Computed values

Formula; Space group; Case; Method; Remark; Energy of cleavage [J/m2]
Sb2Se2Te; R3m; 2D sheet, 3 layers; PBE+D3; -; 0.39
NbSSe; R3m; 2D sheet, 2 layers; PBE+D3(BJ); -; 0.62
lead zinc oxide PbZnO2; P4mm; 2D sheet, 2 layers; r2SCAN+rVV10; -; 0.41
As; Cmce; 2D sheet, 5 layers; r2SCAN+D3(BJ); -; 0.49
GaIn3Te2Se2; Cm; 2D sheet, 2 layers; PBE+D3(BJ); -; 0.30
BiSbSTe2; R3m; 2D sheet, 1 layer; PBE+D3(BJ); -; 0.47
tungsten chromium molybdenum oxide W2CrMoO12; Cm; 2D sheet, 2 layers; r2SCAN+rVV10; doubtful; 0.45
zinc tin oxide ZnSn3O4; I4mm; 2D sheet, 3 layers; PBE+D3(BJ); -; 0.50